Simulation summary

compound  symmetry  case  theory  remark  result  measured
lanthanum palladium gallium germanide (La2Pd4GaGe3)  P-4m2  -  r²SCAN  -  ratio of absorption cross-section to particle volume for a small sphere suspended in water at wavelengths of 400 to 700 nm 26 μm²/μm³; ratio of absorption cross-section to particle volume for a small sphere suspended in water at wavelengths of 700 to 1350 nm 6.4 μm²/μm³  -
HInSe2  R3m  -  HSE  -  theoretical direct gap Eg,dir 2.138 eV  -
Ti3V3Pt2  R32  -  r²SCAN  -  titanium electric field gradient (Vzz) 3.19 ×10²¹ V/m²; Ti quadrupolar asymmetry parameter ηQ 0.07; Ti NQCC (absolute value) 19.0 MHz; highest-frequency Ti NQR line 4.08 MHz; vanadium electric field gradient (Vzz) 2.45 ×10²¹ V/m²; V quadrupolar asymmetry parameter ηQ 0.05  -
Zn2GaO2N  Cmc21  carbon-on-oxygen substitution, in equilibrium with the phases into which the crystal would decompose  r2SCAN with HSE06 band edges  further charges may be stable  defect formation energy ΔHD,q (q = -2, EF = EV) 9.13 eV  -
calcium copper silicide (Ca2Cu3Si)  R-3m  -  r²SCAN  -  spectral reflectance R(λ) at 450 nm 53 %; spectral reflectance R(λ) at 550 nm 71 %; spectral reflectance R(λ) at 633 nm 74 %; spectral reflectance R(λ) at 650 nm 73 %  -
Sr2Fe2OS2F2  I4/mmm  at 300 K  r²SCAN  -  cubic-to-harmonic force ratio in percent at classical thermal displacements 20; four-phonon share of heat-carrying phonon scattering in per cent 18; tunnelling contribution as a percentage of thermal conductivity 10  -
Ti-Rh-Pd compound Ti5RhPd4  P4/mmm  -  r²SCAN  -  average Bader charge of Ti 1.29 e; average Bader charge of Rh -1.45 e; average Bader charge of Pd -1.25 e  -
francium potassium hydride (FrKH2)  R-3m  -  r2SCAN+rVV10  -  electron DOS effective mass 1.1 m₀; effective density of states at the conduction band edge at 300 K 2.9e+19 cm^-3; gap to the next-higher conduction band 1.72 eV; effective hole mass 0.76 m₀; density-of-states mass md* for holes 0.83 m₀; 300 K effective density of valence-band states NV 1.9e+19 cm^-3  -
strontium yttrium telluride (SrY5Te6)  C2/m  -  r2SCAN+rVV10  -  unscreened Drude ħω_p 3.94 eV; lowest unscreened intraband plasma energy over electric-field directions 3.41 eV; first (lowest) plasmon energy 15.58 eV; plasmonic quality factor −ε1/ε2 at 633 nm 0.29; solar absorptance of an opaque sample 48 %; visible light transmission (VLT) through a 10 nm film 80 %  -
Na3P3O9·6H2O  P-1  -  r2SCAN+rVV10  -  E_f -1.69 eV atom⁻¹  NaH2PO4(H2O) (Pna21): formation enthalpy -438.1 kcal/mol (298 K)
CrV2CN2  Fmmm  +1% biaxial strain in the (001) plane, other dimensions held  GGA-PBEsol  -  average nearest-neighbor distance 1.988 Å; shortest V–X distance (X in the first shell) 1.921 Å; longest V–X distance (X = first-shell neighbor) 2.197 Å  -
lithium strontium antimonide (Li4Sr3Sb4)  Immm  conduction electrons  r2SCAN + spin-orbit coupling  The undoped crystal's own electrons and holes change the coefficient by 10 μV/K or more up to 10²⁰ per cm³ at 300 K, up to 10²⁰ at 600 K and up to 10²⁰ at 900 K, and the second set's often at heavier doping and lower temperature too. Those values hang on the overlap, and on giving electrons and holes the same relaxation time. r2SCAN can close a real gap. HSE06 gives these bands no gap  S (300 K, doping 1e+18 cm⁻³) -3 μV/K; S (300 K, doping 1e+19 cm⁻³) -4 μV/K; S (300 K, doping 1e+20 cm⁻³) -7 μV/K; S (300 K, doping 1e+21 cm⁻³) -14 μV/K  -
tantalum silicide (TaSi)  Immm  -  r²SCAN  -  imaginary dielectric function ε2 (interband only) at 0.5 eV 46; imaginary dielectric function ε2 (interband only) at 0.75 eV 36; imaginary dielectric function ε2 (interband only) at 1 eV 31; imaginary dielectric function ε2 (interband only) at 1.25 eV 27; imaginary dielectric function ε2 (interband only) at 1.5 eV 26; imaginary dielectric function ε2 (interband only) at 2 eV 22  -
W-Ni compound WNi4  Immm  -  r²SCAN  doubtful: the average over energy may be far from the value at the Fermi level itself, and can even change the other way  DOS within ~0.4 eV of EF 1.296 states/eV per atom  -
ordered CdSe0.5S0.5  Pna21  (110) facet  r²SCAN  -  γ_surf 0.37 J/m^2  -
scandium niobium carbide (Sc2NbC2)  R-3m  -  r²SCAN  -  average volume per atom 14.7 Å^3/atom  -
lautite (CuAsS)  Pnma  hole transport  r2SCAN + spin-orbit coupling  The undoped crystal's own electrons and holes change the coefficient by 10 μV/K or more up to 10¹⁹ per cm³ at 300 K, up to 10²⁰ at 600 K and up to 10²⁰ at 900 K, and the second set's often at heavier doping and lower temperature too. Those values, of which some even have their sign reversed, hang on the overlap, and on giving electrons and holes the same relaxation time. r2SCAN can close a real gap. HSE06 gives these bands a gap of 0.57 eV  maximum power factor per unit relaxation time (PF/τ) at 300 K 5.8 ×10¹⁰ W/(m K² s); maximum power factor per unit relaxation time (PF/τ) at 600 K 22 ×10¹⁰ W/(m K² s); maximum power factor per unit relaxation time (PF/τ) at 900 K 42 ×10¹⁰ W/(m K² s)  -
Rb3CeTb3Se8  R-3m  -  r2SCAN+rVV10 shifted to the HSE06 gap  4f levels left out  theoretical optical absorption onset relative to Eg 0.39 eV; photon energy hν at the 10 per micron onset of direct absorption 2.58 eV; direct contribution to the absorption coefficient at 589 nm 0.14 per μm; ideal solar cell efficiency for a 0.5 μm thick absorber with direct absorption only 14.5 %  -
lithium silver copper oxide (LiAgCu2O2)  Ibam  -  r²SCAN  -  electron occupation of the 4d subshell per silver atom 9.8; DOS-weighted average of E − E_VBM over occupied Ag 4d states -4.21 eV; electron occupation of the 3d subshell per copper atom 9.6; DOS-weighted average of E − E_VBM over occupied Cu 3d states -2.08 eV; electron occupation of the 2p subshell per oxygen atom 5.2; DOS-weighted average of E − E_VBM over occupied O 2p states -4.64 eV  -
cesium bismuth fluoride (CsBiF4)  Cmcm  -  r²SCAN  -  cesium electric field gradient (Vzz) 6.31 ×10²¹ V/m²; Cs quadrupolar asymmetry parameter ηQ 0.29; Cs NQCC (absolute value) 0.524 MHz; highest-frequency Cs NQR line 0.111 MHz; bismuth electric field gradient (Vzz) 23.0 ×10²¹ V/m²; Bi quadrupolar asymmetry parameter ηQ 0.52  -
interstitial Cl at the Si0.5Ge0.5/Ge(001) interface  -  1.55×10¹⁴ per cm²  HSE  the alloy is an ordered stand-in  impurity energy at the interface relative to the Ge interior -0.21 eV; E_seg (relative to bulk Si0.5Ge0.5) 0.01 eV; dopant energy difference (Si0.5Ge0.5 interior minus Ge interior) -0.21 eV  -
bismuth ruthenium telluride (BiRuTe)  P21/c  -  r²SCAN  -  average volume per atom 23.6 Å^3/atom  -
cerium palladium zinc oxide (Ce2PdZnO6)  R-3  -  GGA-PBEsol  -  density 7.531 g/cc; average nearest-neighbor distance 2.078 Å; cell parameter a 5.687 Å; unit cell dimension c 12.94 Å; average Ce-site bond length (3 nearest neighbors) 2.187 Å  -
ScW5Mo6  Immm  -  r²SCAN  -  N(EF) including spin-orbit coupling 0.52 per eV per atom  -
BP(111)B/SnS2(0001)  -  -  r2SCAN+rVV10 with HSE06 band edges  -  valence-band offset (BP minus SnS2) 1.21 eV; conduction-band offset (BP minus SnS2) 0.88 eV  -
Mo-Fe-Ir compound MoFeIr2  I4/mmm  -  r²SCAN  -  net spin moment 0.66 μ_B/atom  -
PtP3  Im-3  -  r²SCAN  -  density 7.08 g/cc; decomposition energy ΔEd (compound minus competing phases) 154 meV/atom; cohesive energy 4.40 eV atom⁻¹; total DOS at the Fermi energy 0.46 per eV per atom  -
Sr2TaO4  I4/mmm  neutral O vacancy (next to 1 Ta), 35-atom cell, from the pure elements  MACE-MPA-0 (machine-learned potential)  -  E_form 6.03 eV  -
bismuth indium sulfide (Bi2In4S9)  P21/m  -  r2SCAN+rVV10  -  specific isochoric heat capacity cv at T = 298 K 0.297 kJ/(kg K)  -
zirconium vanadium phosphide (ZrV6P4)  P-6m2  -  r²SCAN  -  average Bader charge of Zr 1.54 e; average Bader charge of V 0.88 e; average Bader charge of P -1.70 e  -
C16H28N10NiO10  P-1  -  r2SCAN+rVV10 shifted to the HSE06 gap  -  n(0) 1.65; electronic contribution to the dielectric constant 2.71; n(589 nm) 1.67; birefringence Δn at long wavelengths 0.139; double refraction for 589 nm light 0.149; Abbe number Vd 44  -
Ca-Pd-Al compound Ca3Pd4Al4  Immm  -  r²SCAN  -  average Bader charge of Ca 1.37 e; average Bader charge of Pd -2.25 e; average Bader charge of Al 1.22 e  -